* W10O29 (P2/m): r2SCAN meta-GGA density of states at the Fermi energy including spin-orbit interaction 0.10 per eV per atom, cohesion energy calculated with SO coupling 6.36 eV/atom